First-principles data

Q: What does r2SCAN+rVV10 give for Ag(NO3)2 in C2/c?
A: The calculated change in band gap per unit volumetric strain is -0.68 eV, the calculated dE_g^dir/d ln V is -0.68 eV, the normalized volume derivative of the magnetic moment, (V/M)(dM/dV) is 0.31 and the bulk modulus −V(∂P/∂V) is 16.5 GPa.